- ZnNiO(AsO4) (Pnma): r²SCAN+U electron effective mass 0.81 m0